Simulation summary

Task: estimate the r2SCAN+rVV10 result for P-4m2 AlGaAs2(112) [zincblende (110)] on I-42d ZnSnAs2(110), fit 3.
Answer: interface separation work (W_sep) 1.67 J m⁻², minimum film–substrate interatomic distance 2.45 Å and interface dipole potential step 0.04 eV

Q: What does r2SCAN+rVV10 give for δ-NbN (100) on a cubic PbTe (100) substrate (remark: this method failed a lab check: work of separation)?
A: The interface separation energy is 0.991 J m⁻².

Q: What does r2SCAN+rVV10 give for monoclinic Pt3Si (11-1) on a trigonal HfS2 (0001) substrate (remark: this method failed a lab check: work of separation)?
A: The interface separation energy is 0.83 J m⁻².

Q: What does r2SCAN+rVV10 give for bcc Li (110) on a tetragonal Ni2B (101) substrate, coincidence cell 3?
A: The interface separation energy is 2.72 J m⁻², the shortest distance across the interface is 2.26 Å and the contact potential is -1.70 eV.

Q: What does r2SCAN+rVV10 give for R-3m CuAlO2(01-12) on P-4m2 InGaSb2(100) [zincblende (110)]?
A: The interface separation energy is 0.40 J m⁻², the shortest distance across the interface is 2.39 Å and the interface dipole barrier is -0.11 eV.

Task: estimate the r2SCAN+rVV10 result for P42/mnm ZnF2(110) on Fd-3m Si(110).
Answer: interface separation energy 1.43 J m⁻², shortest distance across the interface 1.71 Å and interface dipole barrier 0.434 eV

Task: estimate the r2SCAN+rVV10 result for rhombohedral Ga2O3 (10-11) on a tetragonal SnO2 (100) substrate.
Answer: interface separation energy 1.39 J m⁻², shortest distance across the interface 1.92 Å and interface dipole barrier 0.46 eV

Task: estimate the r2SCAN+rVV10 result for Al(001) on Hf-ended HfB2(0001) (aluminium diboride structure).
Answer: work of interfacial separation per unit area 4.05 J m⁻², W_adh (upper limit 2 × metal surface energy) 2.39 J m⁻², θc 0 ° and interfacial separation 2.32 Å

Q: What does r2SCAN+rVV10 give for pyrochlore Bi2Ir2O7 (110) on an antiperovskite Ti3AlN (110) substrate?
A: The interface separation energy is 6.06 J m⁻² and the shortest distance across the interface is 1.85 Å.

Task: estimate the r2SCAN+rVV10 result for orthorhombic CaNb2O4 (010) on a rhombohedral Al4C3 (0001) substrate.
Answer: interface separation energy 0.52 J m⁻², shortest distance across the interface 2.78 Å and interface dipole barrier -0.14 eV

Q: What does r2SCAN+rVV10 give for hexagonal TiSe (10-10) on a fcc Cu (111) substrate?
A: The interface separation energy is 1.67 J m⁻², the shortest distance across the interface is 2.29 Å and the contact potential is -0.803 eV.

Task: estimate the r2SCAN+rVV10 result for cubic GaAs (110) on a cubic Li3Sb (110) substrate.
Answer: interface separation energy 0.821 J m⁻², shortest distance across the interface 2.56 Å and interface dipole barrier 0.589 eV

Task: estimate the r2SCAN+rVV10 result for hexagonal YB2 (10-11) on a tetragonal CuAl2 (110) substrate.
Answer: interface separation energy 2.48 J m⁻², shortest distance across the interface 2.18 Å and contact potential -1.18 eV

Task: estimate the r2SCAN+rVV10 result for α2-Ti3Al (0001) on a hexagonal Mg (0001) substrate.
Answer: interface separation energy 2.42 J m⁻², shortest distance across the interface 2.65 Å and contact potential 0.529 eV

Task: estimate the r2SCAN+rVV10 result for fcc Pt (110) on a B20 PdGa (110) substrate.
Answer: interface separation energy 4.27 J m⁻², shortest distance across the interface 2.49 Å and contact potential 1.04 eV

Task: estimate the r2SCAN+rVV10 result for Na(110) on IrSi(011) (MnP structure).
Answer: work of interfacial separation per unit area 1.60 J m⁻², W_adh (upper limit 2 × metal surface energy) 0.53 J m⁻², θc 0 ° and interfacial separation 1.72 Å

Task: estimate the r2SCAN+rVV10 result for tetragonal TaO2 (100) on a SnSe (100) (Pnma) substrate (remark: this method failed a lab check: work of separation).
Answer: interface separation energy 0.208 J m⁻²

Task: estimate the r2SCAN+rVV10 result for Fm-3m Co(111) on R-3m B(10-11) (remark: this method failed a lab check: work of separation).
Answer: interface separation energy 4.42 J m⁻²

Task: estimate the r2SCAN+rVV10 result for monoclinic NbSb2 (20-1) on a cubic ZnS (110) substrate (remark: this method failed a lab check: work of separation).
Answer: interface separation energy 0.484 J m⁻²

Q: What does r2SCAN+rVV10 give for cubic TiIr3 (100) on a cubic LaP (100) substrate (remark: this method failed a lab check: work of separation)?
A: The interface separation energy is 2.96 J m⁻².

Q: What does r2SCAN+rVV10 give for cubic CoSi (110) on a tetragonal Ba2ZnN2 (110) substrate (remark: this method failed a lab check: work of separation)?
A: The interface separation energy is 1.69 J m⁻².

Task: estimate the r2SCAN+rVV10 result for hexagonal Ti (0001) on a cubic LaH2 (111) substrate.
Answer: interface separation energy 2.33 J m⁻², shortest distance across the interface 1.99 Å and contact potential 2.10 eV

Task: estimate the r2SCAN+rVV10 result for tetragonal Ti2N (110) on a zinc-blende ZnTe (110) substrate (remark: this method failed a lab check: work of separation).
Answer: interface separation energy 2.36 J m⁻²

Q: What does r2SCAN+rVV10 give for L12 HfIr3 (110) on an orthorhombic CoGe2 (110) substrate?
A: The interface separation energy is 4.39 J m⁻², the shortest distance across the interface is 2.35 Å and the contact potential is 0.16 eV.